| Compound | Space group | Method | Saturation magnetisation μ_0M_s [T] | DOS spin polarization at EF [%] |
|---|---|---|---|---|
| LaCrAl4 | Pmma | r²SCAN | 0.28 | -61 |